Sr3Fe3TaSi2O14 in P321; r2SCAN+U; mean phonon frequency (Sr): 128 cm-1; mean phonon frequency (Fe): 269 cm-1; mean phonon frequency (Ta): 164 cm-1; mean phonon frequency (Si): 577 cm-1; mean phonon frequency (O): 453 cm-1
Y3Pd in Pnma; r2SCAN; mean phonon frequency (Y): 113 cm-1; mean phonon frequency (Pd): 94 cm-1
gallium dichloride (GaCl2) in Pnna; r2SCAN+rVV10; mean phonon frequency (Ga): 125 cm-1; mean phonon frequency (Cl): 162 cm-1
TlCu(SO4)(OH) in P2_1/m; r2SCAN+rVV10; mean phonon frequency (Tl): 45 cm-1; mean phonon frequency (Cu): 198 cm-1; mean phonon frequency (H): 1676 cm-1; mean phonon frequency (S): 657 cm-1; mean phonon frequency (O): 484 cm-1
La2ScInO6 in P2_1/c; r2SCAN; mean phonon frequency (La): 128 cm-1; mean phonon frequency (Sc): 297 cm-1; mean phonon frequency (In): 183 cm-1; mean phonon frequency (O): 373 cm-1
Ag4HfTe4 in I-42m; r2SCAN+rVV10; mean phonon frequency (Ag): 84 cm-1; mean phonon frequency (Hf): 123 cm-1; mean phonon frequency (Te): 113 cm-1
MgGaAlTe2Se2 in P1; r2SCAN+rVV10; mean phonon frequency (Mg): 234 cm-1; mean phonon frequency (Ga): 169 cm-1; mean phonon frequency (Al): 296 cm-1; mean phonon frequency (Te): 105 cm-1; mean phonon frequency (Se): 141 cm-1
LaZn2PN4 in I-42m; r2SCAN; mean phonon frequency (La): 137 cm-1; mean phonon frequency (Zn): 182 cm-1; mean phonon frequency (P): 544 cm-1; mean phonon frequency (N): 546 cm-1
BaAl4 in I4/mmm; r2SCAN; mean phonon frequency (Ba): 91 cm-1; mean phonon frequency (Al): 221 cm-1
CaAu2(SO4)4 in C2/m; r2SCAN; mean phonon frequency (Ca): 170 cm-1; mean phonon frequency (Au): 149 cm-1; mean phonon frequency (S): 669 cm-1; mean phonon frequency (O): 528 cm-1
SrLaZnRuO6 in Pc; r2SCAN; mean phonon frequency (Sr): 139 cm-1; mean phonon frequency (La): 120 cm-1; mean phonon frequency (Zn): 177 cm-1; mean phonon frequency (Ru): 265 cm-1; mean phonon frequency (O): 390 cm-1
CaCu5-type SrCu5 in P6/mmm; r2SCAN; mean phonon frequency (Sr): 121 cm-1; mean phonon frequency (Cu): 145 cm-1
P2S7 in P2_1/c; r2SCAN+rVV10; mean phonon frequency (P): 397 cm-1; mean phonon frequency (S): 245 cm-1
K2NaAlO3 in Cmme; r2SCAN; mean phonon frequency (K): 146 cm-1; mean phonon frequency (Na): 214 cm-1; mean phonon frequency (Al): 475 cm-1; mean phonon frequency (O): 393 cm-1
Zr5CuSn3 in P6_3/mcm; r2SCAN; mean phonon frequency (Zr): 150 cm-1; mean phonon frequency (Cu): 122 cm-1; mean phonon frequency (Sn): 133 cm-1
MnGaB in Cmmm; r2SCAN; mean phonon frequency (Mn): 237 cm-1; mean phonon frequency (Ga): 141 cm-1; mean phonon frequency (B): 590 cm-1
BaPtGe in P2_13; r2SCAN; mean phonon frequency (Ba): 81 cm-1; mean phonon frequency (Pt): 99 cm-1; mean phonon frequency (Ge): 174 cm-1
FeTiTaO6 in P4_2nm; r2SCAN+U; mean phonon frequency (Fe): 235 cm-1; mean phonon frequency (Ti): 287 cm-1; mean phonon frequency (Ta): 155 cm-1; mean phonon frequency (O): 445 cm-1
lithium peroxide (Li2O2) in P-62m; r2SCAN; mean phonon frequency (Li): 406 cm-1; mean phonon frequency (O): 393 cm-1
CdGeAsP in I2_12_12_1; r2SCAN; mean phonon frequency (Cd): 100 cm-1; mean phonon frequency (Ge): 188 cm-1; mean phonon frequency (As): 178 cm-1; mean phonon frequency (P): 287 cm-1
Ca2CoTiO6 in P2_1/c; r2SCAN+U; mean phonon frequency (Ca): 210 cm-1; mean phonon frequency (Co): 343 cm-1; mean phonon frequency (Ti): 282 cm-1; mean phonon frequency (O): 414 cm-1
FeGa2Se4 in P-42m; r2SCAN; mean phonon frequency (Fe): 178 cm-1; mean phonon frequency (Ga): 173 cm-1; mean phonon frequency (Se): 151 cm-1
ScPdGa in Pnma; r2SCAN; mean phonon frequency (Sc): 179 cm-1; mean phonon frequency (Pd): 120 cm-1; mean phonon frequency (Ga): 157 cm-1
AgBiO2 in P2_1/m; r2SCAN+rVV10; mean phonon frequency (Ag): 109 cm-1; mean phonon frequency (Bi): 109 cm-1; mean phonon frequency (O): 376 cm-1
Mo3S4 in P-1; r2SCAN; mean phonon frequency (Mo): 201 cm-1; mean phonon frequency (S): 310 cm-1
SrAl2TeO6 in C2/c; r2SCAN; mean phonon frequency (Sr): 149 cm-1; mean phonon frequency (Al): 468 cm-1; mean phonon frequency (Te): 190 cm-1; mean phonon frequency (O): 449 cm-1
MgIn2(BO3)2 in P-1; r2SCAN; mean phonon frequency (Mg): 288 cm-1; mean phonon frequency (In): 146 cm-1; mean phonon frequency (B): 880 cm-1; mean phonon frequency (O): 483 cm-1
GdRh3C in Pm-3m; r2SCAN; mean phonon frequency: 193 cm-1; Debye temperature of the mean phonon frequency: 370 K; widest phonon gap: 0 cm-1; zero point energy: 35.8 meV/atom; isochoric specific heat at 298 K: 0.237 J/(g K)
Cs4CdSb2Cl12 in R-3m; r2SCAN+rVV10; mean phonon frequency (Cs): 46 cm-1; mean phonon frequency (Cd): 112 cm-1; mean phonon frequency (Sb): 125 cm-1; mean phonon frequency (Cl): 131 cm-1
BaCaZnBi2 in Cmc21; r2SCAN+rVV10; mean phonon frequency (Ba): 76 cm-1; mean phonon frequency (Ca): 162 cm-1; mean phonon frequency (Zn): 113 cm-1; mean phonon frequency (Bi): 75 cm-1
Ba2InO3Cl in P4/nmm; r2SCAN; mean phonon frequency (Ba): 101 cm-1; mean phonon frequency (In): 177 cm-1; mean phonon frequency (O): 325 cm-1; mean phonon frequency (Cl): 149 cm-1
Ba3Si2P4 in C2/c; r2SCAN+rVV10; mean phonon frequency (Ba): 82 cm-1; mean phonon frequency (Si): 322 cm-1; mean phonon frequency (P): 237 cm-1